| Crystal | Symmetry | Method | Remark | Result |
|---|---|---|---|---|
| Fm-3m TiN(100) on Fm-3m CsF(100) | - | r²SCAN+rVV10 with HSE06 band edges | this method failed a lab check: a barrier's change between two metals on one substrate | electron barrier 0.317 eV; hole barrier 7.03 eV |
| ordered Mg0.4Cd0.4Zn0.2S | #160 | PBEsol | doubtful | hole mass (harmonic mean over directions) 0.763 m_e |
| WMo | Cm | r2SCAN | - | mean Bader charge (W) -0.08 e; mean Bader charge (Mo) 0.08 e |
| PdCrSnO6 | #102 | r2SCAN | - | largest spin moment within a sphere 1.70 μB; best other order less best altermagnet -12 meV per magnetic atom |